{"formula": "MgLa2Al", "sg": "Fm-3m", "xc": "r2SCAN+SOC", "cell volume [Å³]": 467.9, "number of formula units Z": 4, "volume per atom [Å³]": 29.24}
{"formula": "HfSe2", "sg": "R-3m", "xc": "r2SCAN+D3(BJ)", "unit cell volume (hexagonal axes, Z = 3) [Å³]": 231.2}